First-principles data

At the PBE level, TiWTa$_2$O$_8$ [No. 6] shows a unit cell volume (12 atoms) of 138.9 Å³.